Computed values

* half-Heusler MnPtSn (F-43m): r2SCAN, for the best-conducting or the mean polarisation energy of the lowest-lying plasmon mode for the most conducting or the mean polarization 1.98 eV
* ScFeAl (No. 38): r2SCAN, for the best-conducting or the mean polarisation (remark: above a zero of ε1 at 0.29 eV that is too damped to count) energy of the lowest-lying plasmon mode for the most conducting or the mean polarization 15.78 eV
* MgZnSc₆Ti₈N₁₆ (No. 25): r2SCAN, for the best-conducting or the mean polarisation (remark: above a zero of ε1 at 1.69 eV that is too damped to count) energy of the lowest-lying plasmon mode for the most conducting or the mean polarization 12.84 eV
* Ti8Rh7Al15 (Imm2): r2SCAN, for the best-conducting or the mean polarisation (remark: above a zero of ε1 at 0.36 eV that is too damped to count) energy of the lowest-lying plasmon mode for the most conducting or the mean polarization 18.00 eV
* YGe2 (Cmcm): r2SCAN, for the best-conducting or the mean polarisation (remark: above a zero of ε1 at 2.91 eV that is too damped to count) energy of the lowest-lying plasmon mode for the most conducting or the mean polarization 15.57 eV
* Ba₂Sn₂Bi (No. 71): r2SCAN+rVV10, for the best-conducting or the mean polarisation energy of the lowest-lying plasmon mode for the most conducting or the mean polarization 10.22 eV
* NbIr₂ (No. 141): r2SCAN, for the best-conducting or the mean polarisation (remark: above a zero of ε1 at 0.72 eV that is too damped to count) energy of the lowest-lying plasmon mode for the most conducting or the mean polarization 13.74 eV
* B2 CoGa (No. 221): r2SCAN, for the best-conducting or the mean polarisation (remark: above a zero of ε1 at 1.49 eV that is too damped to count) energy of the lowest-lying plasmon mode for the most conducting or the mean polarization 18.56 eV
* PtBi₂ (No. 157): r2SCAN, for the best-conducting or the mean polarisation (remark: above a zero of ε1 at 0.68 eV that is too damped to count) energy of the lowest-lying plasmon mode for the most conducting or the mean polarization 12.09 eV
* Sr2TiMoO6 (Fm-3m): r2SCAN, for the best-conducting or the mean polarisation energy of the lowest-lying plasmon mode for the most conducting or the mean polarization 0.82 eV
* delta-AuSn, wavelength: 1550, thickness: 10: r2SCAN, for the best-conducting or the mean polarisation energy of the lowest-lying plasmon mode for the most conducting or the mean polarization 12.36 eV
* Sn₂SbO₆ (No. 136): r2SCAN, for the best-conducting or the mean polarisation energy of the lowest-lying plasmon mode for the most conducting or the mean polarization 1.30 eV
* TiTe₅ (No. 63): r2SCAN, for the best-conducting or the mean polarisation (remark: above a zero of ε1 at 0.26 eV that is too damped to count) energy of the lowest-lying plasmon mode for the most conducting or the mean polarization 17.19 eV